DFT results

Formula & Space group & Case & Theory & Remark & Valence band maximum below the vacuum level [eV] \\
\hline
AsSeCl & P6$_{3}$mc & atomically thin sheet, 1-layer & rVV10 & doubtful & 7.12 \\